{"compound": "ZrPtGeSi", "space_group": "No. 31", "method": "SG4", "unit cell volume (8 atoms) [Å³]": 130.7, "volume per atom [Å³]": 16.34}
{"compound": "LiIrIn2", "space_group": "Fm-3m", "method": "vdW-DF-cx", "unit cell volume [Å³]": 275.9, "number of formula units Z": 4, "volume per atom [Å³]": 17.24}